Computed values

| Formula | Symmetry | System | Theory | Remark | Result |
|---|---|---|---|---|---|
| Cs2KVF6 | R-3m | - | r2SCAN+U | - | electron DOS effective mass 16 mₑ; effective DOS Nc (T = 300 K) 1.7e+21 cm⁻³; energy offset of the next same-spin conduction band 2.13 eV; separation between the spin-up and spin-down conduction band minima 1.22 eV; valence-band density-of-states effective mass 26 mₑ; VB effective density of states at 300 K 3.4e+21 cm⁻³ |
| monoclinic Ba₂La₃NpN₆ (barium lanthanum neptunium nitride) | C2/m, No. 12 | - | r2SCAN meta-GGA | - | per-atom electron population of the occupied Np(6d) states 1.9; band center ε_6d − EF of occupied Np states -3.37 eV; per-atom electron population of the occupied Np(5f) states 3.7; band center ε_5f − EF of occupied Np states -2.04 eV; per-atom electron population of the occupied N(2p) states 4.0; band center ε_2p − EF of occupied N states -2.74 eV |
| monoclinic Ca-Pd-Sn compound Ca₈Pd₂Sn | C2/m, No. 12 | - | r2SCAN meta-GGA | - | computed electronic band gap Eg with SOC included 0.00 eV |
| orthorhombic K₃Pd₂H₄ (potassium palladium hydride) | Cmcm, No. 63 | - | r2SCAN meta-GGA | - | average QTAIM atomic volume of K 23.6 Å³; average QTAIM atomic volume of Pd 27.8 Å³; average QTAIM atomic volume of H 8.8 Å³ |
| I4/mmm Ca4Bi2O(001) on P21/c HfO2(11-1) | - | - | r2SCAN+rVV10 | - | work of separation 0.73 J/m^2; closest atomic contact across the interface 2.22 Å; interface dipole Δ 0.29 eV |
| cubic AlF₆H₆KO₂ | Pa3̄, No. 205 | - | r2SCAN meta-GGA | - | E_hull 0.0 meV atom⁻¹; cohesive energy 4.05 eV atom⁻¹; D_calc 2.28 g/cm³ |
| SnSe (100) [Pnma]/AlInP₂ (100) [P4̄m2] [zincblende (110)] heterointerface | - | - | r2SCAN+rVV10 with HSE06 band edges | - | valence-band edge of SnSe above that of AlInP₂ 0.55 eV; conduction-band edge of SnSe above that of AlInP₂ -0.66 eV |
| TaOI2Br | Cm | (001) surface | r2SCAN+rVV10 | - | surface formation energy 0.12 J/m^2 |
| Zr2Cu2GaAl | P-6m2 | - | DFT (PBEsol) | - | stiffness matrix element C33 156.7 GPa; stiffness matrix element C44 80.88 GPa; intraband plasma frequency ωp (isotropic average) 3.938 eV; basal-plane Drude plasma energy ħω_p 3.656 eV; unscreened plasma frequency along c 4.449 eV; ⟨ρλ⟩ (orientational average) 11.91 10⁻¹⁶ Ω m² |
| R-3m Bi(0001) on P-3m1 SrMg2As2(0001), fit 2 | - | - | r2SCAN+rVV10 | - | closest atomic contact across the interface 3.08 Å; interface dipole Δ 0.377 eV |
| monoclinic LaAl₃O₆ (lanthanum aluminum oxide) | C2/c, No. 15 | n-type carriers | HSE06 + SOC | - | highest power factor normalised by the relaxation time at 300 K with a Seebeck coefficient of magnitude no less than 100 microvolts per K 2.6 ×10¹⁰ W/(m K² s); highest power factor normalised by the relaxation time at 600 K with a Seebeck coefficient of magnitude no less than 100 microvolts per K 7.6 ×10¹⁰ W/(m K² s); highest power factor normalised by the relaxation time at 900 K with a Seebeck coefficient of magnitude no less than 100 microvolts per K 20 ×10¹⁰ W/(m K² s) |
| tetragonal Zn-Ga-Sn compound Zn₂GaSn | I4̄2d, No. 122 | - | r2SCAN meta-GGA | - | reflectance trough wavelength 700 nm; reflectivity at the bottom of the spectral dip 65 % |
| monoclinic Sr₂CaPtO₆ (strontium calcium platinum oxide) | P2₁/c, No. 14 | at 600 K | r2SCAN meta-GGA | - | frequency at 50% cumulative lattice thermal conductivity for 100 nm grains 56 cm⁻¹; frequency at 90% cumulative lattice thermal conductivity for 100 nm grains 220 cm⁻¹ |
| tetragonal MgPt₅As (magnesium platinum arsenide) | P4/mmm, No. 123 | - | PBEsol + SOC | - | λep 0.24; share of the total EPC constant due to the three lowest-frequency phonon branches 30 %; critical temperature for superconductivity 0.00 K; Tc (anisotropic) 0.00 K; Sommerfeld constant γ including the electron-phonon factor (1 + λ) 9.5 mJ/(K² mol of formula units); N(EF) for both spins 0.46 per eV per atom |
| hexagonal La₃ZnAlS₇ (lanthanum zinc aluminum sulfide) | P6₃, No. 173 | - | r2SCAN meta-GGA | signs depend on the cell's orientation | electronic EO coefficient r33^el -0.14 pm/V; electronic EO coefficient r13^el 0.28 pm/V; electronic EO coefficient r51^el 0.31 pm/V; electronic EO coefficient r41^el 0.00 pm/V |
| cubic Mn-Fe-Ir-Ga compound MnFeIrGa | F4̄3m, No. 216 | - | r2SCAN meta-GGA | - | unscreened free-carrier plasma energy ħω_p 3.61 eV; lowest plasmon energy ħω_pl 17.14 eV; solar absorptivity of the opaque material 44 %; luminous transmittance T_lum for a 10 nm thin film 22 %; mean ε2 over 800–2500 nm (interband only, no Drude term) 34 |
| hexagonal As₃Ge₃Y₁₀ | P6̄2m, No. 189 | - | r2SCAN meta-GGA | - | reflectance trough wavelength 500 nm; reflectivity at the bottom of the spectral dip 38 % |
| monoclinic GeKO₅Ta | C2/c, No. 15 | - | HSE06+BSE | - | exciton binding energy (lowest direct state) 0.927 eV; lowest bright exciton energy 4.419 eV; refractive index at 589 nm including excitonic effects 2.019 |
| orthorhombic Fr₃TlAs (francium thallium arsenide) | Cmcm, No. 63 | - | r2SCAN+rVV10 | - | ρλ along the worst axis 86.3 ×10⁻¹⁶ Ω m² |
| monoclinic SeTe₂Zn₃ | Cc, No. 9 | substitutional Ni on the Zn site, site 4a at 0.0 0.24 0.52, in the growth that favours it most | r2SCAN+rVV10 with HSE06 band edges | - | formation energy in the +2 charge state with the Fermi level at the valence band maximum 1.42 eV; formation energy in the +1 charge state with the Fermi level at the valence band maximum 0.58 eV; formation energy in the 0 charge state with the Fermi level at the valence band maximum 0.60 eV; formation energy in the -1 charge state with the Fermi level at the valence band maximum 1.93 eV; formation energy in the -2 charge state with the Fermi level at the valence band maximum 4.29 eV |
| LaAu2GaAl | P4/nmm | - | r2SCAN meta-GGA | - | hyperbolic bandwidth 0.00 eV; mean ε2 over 800–2500 nm (interband only, no Drude term) 28 |
| Zr2Pd2Cu2InGa | P-4m2 | - | r2SCAN meta-GGA | - | volume-normalized absorption cross section of a small nanosphere in water (400–700 nm) 14 μm²/μm³; volume-normalized absorption cross section of a small nanosphere in water (700–1350 nm) 5.4 μm²/μm³ |
| tetragonal Ca₂RhN₂ (calcium rhodium nitride) | I4/mmm, No. 139 | - | r2SCAN meta-GGA | - | antiferromagnetic ordering temperature 76 K; mean-field ordering temperature 93 K; width of the magnon spectrum 77 meV; spin-wave velocity vsw (maximum) 38 km s⁻¹; lowest spin-wave speed c_min 20 km s⁻¹ |
| triclinic C₁₇H₁₃BrN₄O₂S | P1̄, No. 2 | - | r2SCAN+rVV10 | - | principal component of the electric field gradient at the sulfur site 15.7 ×10²¹ V/m²; (Vxx − Vyy)/Vzz at the S site 0.73; magnitude of the S quadrupole coupling constant 26.3 MHz; highest pure quadrupole resonance frequency of sulfur 14.3 MHz; principal component of the electric field gradient at the bromine site 71.8 ×10²¹ V/m²; (Vxx − Vyy)/Vzz at the Br site 0.08 |